Simulation summary

- C6H6N4O3Pb in P-1: r2SCAN+rVV10 shifted to the HSE06 gap photon energy hν at the 1 per micron onset of direct absorption 3.65 eV, calculated absorption onset relative to the band gap 0.06 eV, photon energy hν at the 10 per micron onset of direct absorption 4.58 eV, absorption coefficient at 589 nm from direct transitions 0.00 per μm, maximum theoretical PV efficiency for a 0.5-micrometer-thick absorber (direct absorption only) 0.6 %